RbCa₂NpBr₈ (P2/m) by r2SCAN+rVV10 shifted to the HSE06 gap -> direct optical absorption onset E_onset at 1 μm⁻¹ 4.88 eV, calculated blueshift of the absorption onset from the bandgap 1.12 eV, direct optical absorption onset E_onset at 10 μm⁻¹ 5.10 eV, α_dir(589 nm) 0.00 per μm, ideal solar cell efficiency for a 0.5 μm thick absorber with direct absorption only 0.0 %
K3CuNi2F9 (C2/m) by r2SCAN+U shifted to the HSE06 gap -> direct optical absorption onset E_onset at 1 μm⁻¹ 4.91 eV, calculated blueshift of the absorption onset from the bandgap 0.60 eV, direct optical absorption onset E_onset at 10 μm⁻¹ 6.02 eV, α_dir(589 nm) 0.00 per μm, ideal solar cell efficiency for a 0.5 μm thick absorber with direct absorption only 0.0 %
CrCmO₃ (Pnma) by r2SCAN+U shifted to the HSE06 gap -> direct optical absorption onset E_onset at 1 μm⁻¹ 4.54 eV, calculated blueshift of the absorption onset from the bandgap 0.22 eV, direct optical absorption onset E_onset at 10 μm⁻¹ 5.05 eV, α_dir(589 nm) 0.00 per μm, ideal solar cell efficiency for a 0.5 μm thick absorber with direct absorption only 0.0 %
Rb₂SrCl₆ (C2/m) by r2SCAN+rVV10 shifted to the HSE06 gap -> direct optical absorption onset E_onset at 1 μm⁻¹ 4.22 eV, calculated blueshift of the absorption onset from the bandgap 0.01 eV, direct optical absorption onset E_onset at 10 μm⁻¹ 4.26 eV, α_dir(589 nm) 0.00 per μm, ideal solar cell efficiency for a 0.5 μm thick absorber with direct absorption only 0.0 %
Mn₂Ti₂O₅Br₂ (I4/mmm) by r2SCAN+U+rVV10 shifted to the HSE06 gap -> direct optical absorption onset E_onset at 1 μm⁻¹ 3.24 eV, calculated blueshift of the absorption onset from the bandgap 0.28 eV, direct optical absorption onset E_onset at 10 μm⁻¹ 4.00 eV, α_dir(589 nm) 0.00 per μm, ideal solar cell efficiency for a 0.5 μm thick absorber with direct absorption only 2.5 %
Ba₂CoF₆ (I4/mmm) by r2SCAN+U shifted to the HSE06 gap -> direct optical absorption onset E_onset at 1 μm⁻¹ 6.93 eV, calculated blueshift of the absorption onset from the bandgap 1.92 eV, direct optical absorption onset E_onset at 10 μm⁻¹ 7.00 eV, α_dir(589 nm) 0.00 per μm, ideal solar cell efficiency for a 0.5 μm thick absorber with direct absorption only 0.0 %
tetrafluorophosphorane (P2₁/c) by r2SCAN+rVV10 shifted to the HSE06 gap -> direct optical absorption onset E_onset at 1 μm⁻¹ 9.63 eV, calculated blueshift of the absorption onset from the bandgap 0.07 eV, direct optical absorption onset E_onset at 10 μm⁻¹ 9.90 eV, α_dir(589 nm) 0.00 per μm, ideal solar cell efficiency for a 0.5 μm thick absorber with direct absorption only 0.0 %
Na₂NiSnF₈ (Cmmm) by r2SCAN+U shifted to the HSE06 gap -> direct optical absorption onset E_onset at 1 μm⁻¹ 5.70 eV, calculated blueshift of the absorption onset from the bandgap 0.73 eV, direct optical absorption onset E_onset at 10 μm⁻¹ 8.12 eV, α_dir(589 nm) 0.00 per μm, ideal solar cell efficiency for a 0.5 μm thick absorber with direct absorption only 0.0 %
PbMgNiF₆ (P3̄1c) by r2SCAN+U shifted to the HSE06 gap -> direct optical absorption onset E_onset at 1 μm⁻¹ 6.09 eV, calculated blueshift of the absorption onset from the bandgap 0.10 eV, direct optical absorption onset E_onset at 10 μm⁻¹ 6.83 eV, α_dir(589 nm) 0.00 per μm, ideal solar cell efficiency for a 0.5 μm thick absorber with direct absorption only 0.0 %
CsKFeCl₄ (P2₁) by r2SCAN+U+rVV10 shifted to the HSE06 gap -> direct optical absorption onset E_onset at 1 μm⁻¹ 3.95 eV, calculated blueshift of the absorption onset from the bandgap 0.32 eV, direct optical absorption onset E_onset at 10 μm⁻¹ 5.87 eV, α_dir(589 nm) 0.00 per μm, ideal solar cell efficiency for a 0.5 μm thick absorber with direct absorption only 0.1 %
PdTiF₆ (R3̄) by r2SCAN shifted to the HSE06 gap -> direct optical absorption onset E_onset at 1 μm⁻¹ 4.15 eV, calculated blueshift of the absorption onset from the bandgap 0.06 eV, direct optical absorption onset E_onset at 10 μm⁻¹ 4.26 eV, α_dir(589 nm) 0.00 per μm, ideal solar cell efficiency for a 0.5 μm thick absorber with direct absorption only 0.0 %
zirconium titanate (I4₁md) by r2SCAN shifted to the HSE06 gap -> direct optical absorption onset E_onset at 1 μm⁻¹ 4.21 eV, calculated blueshift of the absorption onset from the bandgap 0.30 eV, direct optical absorption onset E_onset at 10 μm⁻¹ 4.60 eV, α_dir(589 nm) 0.00 per μm, ideal solar cell efficiency for a 0.5 μm thick absorber with direct absorption only 0.0 %